First-principles data

We ran DFT-r2SCAN on the XPS Si 2p signal of ScCu2Si2 (space group I4/mmm) (reference: silicon, in space group 227) and found that its Fermi-level-referenced binding energy (BE) is 98.78 eV, its core-level shift (CLS) is -0.01 eV, its initial-state contribution to the binding energy shift is 0.30 eV and its screening contribution to the core-level shift is -0.31 eV.

We ran DFT-HSE06 on the XPS Te 3d5/2 signal of A15 Nb3Te and found that its Fermi-level-referenced binding energy (BE) is 571.44 eV.

When the N 1s core level of TiW3N4 (space group Pm-3m) (reference: TiN, in space group 225) is calculated with DFT-r2SCAN, the Fermi-level-referenced binding energy (BE) is 398.25 eV, the core-level shift (CLS) is 1.08 eV, the initial-state contribution to the binding energy shift is 1.26 eV and the screening contribution to the core-level shift is -0.18 eV.

We ran DFT-r2SCAN on the XPS Ag 3d signal of Ba5Ag5Zn2 (space group C2/m) (reference: silver, in space group 225) and found that its Fermi-level-referenced binding energy (BE) is 368.62 eV, its core-level shift (CLS) is 0.32 eV, its initial-state contribution to the binding energy shift is 0.33 eV and its screening contribution to the core-level shift is -0.01 eV.

When the XPS S 2p signal of Zr2AsPS2 (space group Imm2) (reference: 2H-TaS2, in space group 194) is calculated with DFT-r2SCAN, the Fermi-level-referenced binding energy (BE) is 161.03 eV, the core-level shift (CLS) is 0.22 eV, the initial-state contribution to the binding energy shift is 0.04 eV and the screening contribution to the core-level shift is 0.17 eV.

When the Ba 3d core level of BaVO3 (space group Pm-3m) (reference: barium, in space group 229) is calculated with DFT-r2SCAN, the Fermi-level-referenced binding energy (BE) is 778.29 eV, the core-level shift (CLS) is -2.21 eV, the initial-state contribution to the binding energy shift is -3.56 eV and the screening contribution to the core-level shift is 1.34 eV.

When the XPS Nb 3d signal of Nb3V3Rh2 (space group R32) (reference: niobium, in space group 229) is calculated with DFT-r2SCAN, the Fermi-level-referenced binding energy (BE) is 202.85 eV, the core-level shift (CLS) is 0.55 eV, the initial-state contribution to the binding energy shift is 0.47 eV and the screening contribution to the core-level shift is 0.08 eV.

When the XPS Ba 3d signal of Ba3ZrRu2O9 (space group P6_3/mmc) (reference: barium, in space group 229) is calculated with DFT-r2SCAN, the Fermi-level-referenced binding energy (BE) is 779.34 eV, the core-level shift (CLS) is -1.16 eV, the initial-state contribution to the binding energy shift is -2.55 eV and the screening contribution to the core-level shift is 1.39 eV.

When the XPS Ta 4f signal of TaW (space group Fd-3m) (reference: tantalum, in space group 229) is calculated with DFT-r2SCAN, the Fermi-level-referenced binding energy (BE) is 21.65 eV, the core-level shift (CLS) is 0.05 eV, the initial-state contribution to the binding energy shift is -0.10 eV and the screening contribution to the core-level shift is 0.14 eV.

We ran DFT-r2SCAN on the XPS Hf 4f signal of Hf5Al3 (space group P6_3/mcm) (reference: hafnium, in space group 194) and found that its Fermi-level-referenced binding energy (BE) is 13.92 eV, its core-level shift (CLS) is -0.28 eV, its initial-state contribution to the binding energy shift is -0.26 eV and its screening contribution to the core-level shift is -0.02 eV.

When the O 1s core level of Sr2IrO4 (space group I41/acd) (reference: IrO2, in space group 136) is calculated with DFT-r2SCAN, the Fermi-level-referenced binding energy (BE) is 529.07 eV, the core-level shift (CLS) is -0.93 eV, the initial-state contribution to the binding energy shift is -1.43 eV and the screening contribution to the core-level shift is 0.50 eV.

We ran DFT-r2SCAN on the XPS Si 2p signal of Ni7PtSi8 (space group P-1) (reference: silicon, in space group 227) and found that its Fermi-level-referenced binding energy (BE) is 99.43 eV, its core-level shift (CLS) is 0.64 eV, its initial-state contribution to the binding energy shift is 1.02 eV and its screening contribution to the core-level shift is -0.38 eV.

We ran DFT-HSE06 on the B 1s core level of β-WB (space group Cmcm) and found that its Fermi-level-referenced binding energy (BE) is 189.00 eV.

We ran DFT-r2SCAN on the XPS Si 2p signal of CaNi2Si2 (space group I4/mmm) (reference: silicon, in space group 227) and found that its Fermi-level-referenced binding energy (BE) is 98.39 eV, its core-level shift (CLS) is -0.40 eV, its initial-state contribution to the binding energy shift is 0.00 eV and its screening contribution to the core-level shift is -0.40 eV.

We ran DFT-r2SCAN on the XPS Ta 4f signal of La3Ta2N6 (space group I4/mmm) (reference: tantalum, in space group 229) and found that its Fermi-level-referenced binding energy (BE) is 23.86 eV, its core-level shift (CLS) is 2.26 eV, its initial-state contribution to the binding energy shift is 1.72 eV and its screening contribution to the core-level shift is 0.54 eV.

When the O 1s core level of paramontroseite VO2 (space group Pnma) (reference: IrO2, in space group 136) is calculated with DFT-r2SCAN, the Fermi-level-referenced binding energy (BE) is 529.08 eV, the core-level shift (CLS) is -0.92 eV, the initial-state contribution to the binding energy shift is -1.00 eV and the screening contribution to the core-level shift is 0.09 eV.

When the XPS C 1s signal of Ta4AlC3 MAX phase (reference: graphite, in space group 194) is calculated with DFT-r2SCAN, the Fermi-level-referenced binding energy (BE) is 283.31 eV, the core-level shift (CLS) is -1.09 eV, the initial-state contribution to the binding energy shift is 0.08 eV and the screening contribution to the core-level shift is -1.17 eV.

We ran DFT-r2SCAN on the XPS C 1s signal of HfTa5C5 (space group C2/m) (reference: graphite, in space group 194) and found that its Fermi-level-referenced binding energy (BE) is 282.63 eV, its core-level shift (CLS) is -1.77 eV, its initial-state contribution to the binding energy shift is -0.58 eV and its screening contribution to the core-level shift is -1.19 eV.

When the Bi 4f core level of Gd2BiO2 (space group I4/mmm) (reference: bismuth, in space group 166) is calculated with DFT-r2SCAN, the Fermi-level-referenced binding energy (BE) is 155.96 eV, the core-level shift (CLS) is -1.04 eV, the initial-state contribution to the binding energy shift is -0.68 eV and the screening contribution to the core-level shift is -0.36 eV.